DFT results

[r²SCAN] Sr3ZnSn2 (Pnma): unit cell volume = 813.6 Å³, number of formula units Z = 4
[SevenNet-0 (machine-learned potential)] SnPtS4 (Imma): unit cell volume (Z = 4) = 557.4 Å³
[MACE-MPA-0 (machine-learned potential)] half-Heusler TiCoSb: unit cell volume (Z = 4) = 203.8 Å³, volume per atom = 16.98 Å³
[GGA-PBE] NaO (Cmce): unit cell volume (16 atoms) = 215.7 Å³, volume per atom = 13.48 Å³
[r²SCAN] MgWFe4 (F-43m): unit cell volume = 313.2 Å³, number of formula units Z = 4, volume per atom = 13.05 Å³
[HSE] Ca(SeCN)2 (C2/c): unit cell volume = 542.6 Å³, number of atoms in the cell = 28
[r²SCAN] HeLu2Hf2O7 (Fd-3m): unit cell volume = 1130 Å³, number of formula units Z = 8, volume per atom = 11.77 Å³
[r²SCAN] ZrOsSb (F-43m): unit cell volume (Z = 4) = 255.6 Å³
[r²SCAN] Heusler Co2FeGe (Fm-3m): unit cell volume (Z = 4) = 185.7 Å³
[HSE] MnFe4Pt3Pd4 (Pmmm) (remark: not the ground state): unit cell volume (Z = 1) = 175.3 Å³
[r²SCAN] YB6 (Pm-3m): unit cell volume = 68.39 Å³, number of formula units Z = 1
[r²SCAN] CaB2O4 (Pbcn): unit cell volume (28 atoms) = 307.4 Å³, volume per atom = 10.98 Å³
[BEEF-vdW] HfPd2Cu (I4/mmm): unit cell volume (Z = 2) = 127.0 Å³, volume per atom = 15.88 Å³
[LDA] BaSrAu3Al4As (Pmm2): unit cell volume (Z = 1) = 210.2 Å³
[GGA-PBE] HfSiO4 (C2): unit cell volume = 563.5 Å³, number of formula units Z = 4
[r2SCAN+rVV10] TaS3 (P-1): unit cell volume (Z = 4) = 303.8 Å³, volume per atom = 18.99 Å³
[rev-vdW-DF2] uvarovite (Ca3Cr2Si3O12): unit cell volume = 1741 Å³, number of atoms in the cell = 160
[r2SCAN+U] MgFeP2O7 (P-1): unit cell volume = 242.2 Å³, number of atoms in the cell = 22
[r2SCAN+D4] BiInTe3 (R3m): unit cell volume (hexagonal axes, Z = 3) = 503.2 Å³
[r2SCAN+SOC] In6NP2As3 (P3m1): unit cell volume (Z = 1) = 303.3 Å³, volume per atom = 25.28 Å³
[GGA-PBEsol] Zr6GaP2 (P-62m): unit cell volume = 169.0 Å³, number of formula units Z = 1
[SevenNet-l3i5 (machine-learned potential)] Si2CN4 (Aea2): unit cell volume = 375.9 Å³, number of atoms in the cell = 28, volume per atom = 13.43 Å³
[r²SCAN] NbPtPd4 (P2/m): unit cell volume (6 atoms) = 91.72 Å³
[r²SCAN] Ag3ScGeO5 (C2/m): unit cell volume = 525.6 Å³, number of formula units Z = 4
[r²SCAN] Sr3ZrHf2O9 (P4/mmm): unit cell volume = 209.9 Å³, number of formula units Z = 1
[HSEsol] tetragonal scheelite BiVO4 (I41/a): unit cell volume = 295.7 Å³, number of formula units Z = 4, volume per atom = 12.32 Å³
[GGA-PBEsol] Nb4Ta3Mo2 (P-3m1): unit cell volume (9 atoms) = 152.8 Å³
[PET-OMat-S (machine-learned potential)] NiSi (F-43m): unit cell volume = 135.6 Å³, number of formula units Z = 4, volume per atom = 16.96 Å³
[LDA] Sn3CGe2 (P3m1): unit cell volume = 140.1 Å³, number of formula units Z = 1, volume per atom = 23.36 Å³
[HSE06+D3] Ba4Cu3Ge20 clathrate: unit cell volume (54 atoms) = 1172 Å³
[rVV10] InS (C2/m): unit cell volume = 219.6 Å³, number of formula units Z = 4
[HSEsol] 2H-PbI2 (P-3m1): unit cell volume (Z = 1) = 128.1 Å³